perovskite ThTaN<sub>3</sub> / r²SCAN / r2SCAN high-frequency relative permittivity: 16.59
Sc2O2S (space group P63/mmc) / r²SCAN / r2SCAN high-frequency relative permittivity: 5.81
chalcopyrite MgSnAs<sub>2</sub> (space group I-42d) / r²SCAN / r2SCAN high-frequency relative permittivity: 9.73
Zn2SnS4 (space group I-42m) / r²SCAN / r2SCAN high-frequency relative permittivity: 5.66
Li5AlCl8 (space group Cmmm) / r²SCAN / r2SCAN high-frequency relative permittivity: 2.78
Sr<sub>6</sub>ScAl(BO<sub>3</sub>)<sub>6</sub> (space group R-3) / r²SCAN / r2SCAN high-frequency relative permittivity: 3.07
ZnTe (zinc telluride) (space group F-43m) / r²SCAN / r2SCAN high-frequency relative permittivity: 7.83 [observed: electronic permittivity = 7.28 (sphalerite)]
SiAs<sub>9</sub> (space group C2/m) / r²SCAN / r2SCAN high-frequency relative permittivity: 4.68
MgZn<sub>2</sub>Te<sub>3</sub> (space group I-4m2) / r²SCAN / r2SCAN high-frequency relative permittivity: 6.73
SeO<sub>2</sub> (selenium(IV) oxide) (space group P6<sub>3</sub>/m) / r²SCAN / r2SCAN high-frequency relative permittivity: 3.46
Li8TiP4 (space group P42mc) / r²SCAN / r2SCAN high-frequency relative permittivity: 6.97
BeB<sub>2</sub>O<sub>4</sub> (space group R-3) / r²SCAN / r2SCAN high-frequency relative permittivity: 2.91
Hf3TiO8 (space group P-1) / r²SCAN / r2SCAN high-frequency relative permittivity: 5.04
La<sub>2</sub>Zr<sub>2</sub>O<sub>7</sub> (lanthanum zirconium oxide) (space group C2/m) / r²SCAN / r2SCAN high-frequency relative permittivity: 3.60
LiYMgWN4 (space group P21/c) / r²SCAN / r2SCAN high-frequency relative permittivity: 5.21
CsNaCaI<sub>3</sub>Br (space group Cmc2<sub>1</sub>) / r²SCAN / r2SCAN high-frequency relative permittivity: 3.08